Computed values

Within r2SCAN+rVV10, Cd2Si2SbAs3 in C2 is found to have a magnetic moment of 0.00 μB/formula unit.
Within r2SCAN, RuOF in Pmn2₁ is found to have a magnetic moment of 0.00 μB/formula unit.
Within GAM, Mn₄Co₅ in I4/mmm (remark: another spin order may be lower) is found to have a magnetic moment of 23.14 μB/formula unit.
Within BEEF-vdW, Ru3PtNi2 in P3m1 (remark: another spin order may be lower) is found to have a magnetic moment of 1.19 μB/formula unit.